First-principles data

r²SCAN with spin–orbit coupling run on Na2PdH2 in I4/mmm, #139 (remark: The undoped crystal's own electrons and holes change the coefficient by 10 μV/K or more up to 10²⁰ per cm³ at 300 K, up to 10²¹ at 600 K and up to 10²¹ at 900 K, and the second set's often at heavier doping and lower temperature too. Those values, of which some even have their sign reversed, hang on the overlap, and on giving electrons and holes the same relaxation time. r2SCAN can close a real gap. HSE06 gives these bands no gap) finished: undoped Seebeck coefficient (a, 300 K) = -27 μV/K, undoped Seebeck coefficient (a, 600 K) = -44 μV/K, undoped Seebeck coefficient (a, 900 K) = -54 μV/K, undoped Seebeck coefficient (c, 300 K) = -44 μV/K, undoped Seebeck coefficient (c, 600 K) = -79 μV/K, undoped Seebeck coefficient (c, 900 K) = -100 μV/K
HSE06 with spin–orbit coupling run on Ba3Ga2Sb4 in C2/m, #12 finished: undoped Seebeck coefficient (best conducting, 300 K) = -26 μV/K, undoped Seebeck coefficient (best conducting, 600 K) = -29 μV/K, undoped Seebeck coefficient (best conducting, 900 K) = -32 μV/K, undoped Seebeck coefficient (second, 300 K) = 17 μV/K, undoped Seebeck coefficient (second, 600 K) = 38 μV/K, undoped Seebeck coefficient (second, 900 K) = 54 μV/K
HSE06 with spin–orbit coupling run on Ge5Si11 in P1 finished: undoped Seebeck coefficient (600 K) = -128 μV/K, undoped Seebeck coefficient (900 K) = -38 μV/K
r²SCAN with spin–orbit coupling run on Pr2BiN in P4/nmm (remark: The undoped crystal's own electrons and holes change the coefficient by 10 μV/K or more up to 10²⁰ per cm³ at 300 K, up to 10²¹ at 600 K and up to 10²¹ at 900 K, and the second set's often at heavier doping and lower temperature too. Those values, of which some even have their sign reversed, hang on the overlap, and on giving electrons and holes the same relaxation time. r2SCAN can close a real gap. In the DFT code and without spin-orbit coupling, HSE06 gives these bands no gap) finished: undoped Seebeck coefficient (a, 300 K) = -20 μV/K, undoped Seebeck coefficient (a, 600 K) = -45 μV/K, undoped Seebeck coefficient (a, 900 K) = -64 μV/K, undoped Seebeck coefficient (c, 300 K) = 64 μV/K, undoped Seebeck coefficient (c, 600 K) = 89 μV/K, undoped Seebeck coefficient (c, 900 K) = 103 μV/K